DFT results

Crystal; Symmetry; Theory; Remark; Result
ZrMo3; Immm; r2SCAN; -; unit cell volume (8 atoms) 135.8 Å³
Rb7Al6Si6; #107; r2SCAN+rVV10; -; "unit cell volume 1246 Å³; number of atoms in the cell 38"
Pb4ZnF10; #42; r2SCAN; -; unit cell volume (Z = 4) 932.4 Å³
SrSnO; C2/m; r2SCAN; -; unit cell volume (144 atoms) 3416 Å³
ordered Zr0.5Ti0.5Se1.5S1.5; #6; r2SCAN+D3(BJ); -; "unit cell volume (8 atoms) 169.2 Å³; volume per atom 21.15 Å³"
Ta2AsP; Imm2; PBE; -; "unit cell volume 133.9 Å³; number of atoms in the cell 8; volume per atom 16.73 Å³"
ZrSiO4; #141; PET-OMAD-S (machine-learned potential); -; "unit cell volume 261.7 Å³; number of atoms in the cell 24; volume per atom 10.90 Å³"
Ge3N2O3; #63; PBEsol+U; doubtful: the pseudopotential, basis or grid may have caused an error; "unit cell volume 349.7 Å³; number of formula units Z 4"